First-principles data

magnesium peroxide (MgO₂) in Pa3̄ by rMS-RPBEl -> cell volume V (12 atoms) 118.4 Å³